How well do first-principles methods describe Sr(OH)2 (Pnma)?

Formation energy. In the lab it is -228.7 kcal/mol, or -1.983 eV/atom (formation enthalpy, 298 K) and -959 kJ/mol, or -1.988 eV/atom (formation enthalpy, 298 K). Calculations give -1.755 eV/atom with revTPSS, -1.911 eV/atom with PBEsol, -2.121 eV/atom with LDA, -2.013 eV/atom with r2SCAN+D3, -1.959 eV/atom with rVV10, -1.98 eV/atom with RPA, on the r2SCAN structure, -1.98 eV/atom with PET-MAD (a learned potential that was trained on r2SCAN), at its own relaxed structure and not DFT's, -1.981 eV/atom with optB88-vdW, -1.836 eV/atom with PBE, -2.013 eV/atom with r2SCAN+rVV10, -1.893 eV/atom with HSE06, -1.849 eV/atom with BEEF-vdW, -1.973 eV/atom with r²SCAN and -1.902 eV/atom with PBE0.

Heat capacity at 300 K. Measurements give 74.9 J/(mol K) (heat capacity, 298 K). Calculations give 84.5 J/(K mol Sr(OH)2) with r2SCAN+rVV10, quasi-harmonic to first order, at constant pressure, with the electrons' part, if any.